| crystal | space group | theory | unit cell volume (Z = 2) [Å³] |
|---|---|---|---|
| VSe | P6₃/mmc | r2SCAN | 73.68 |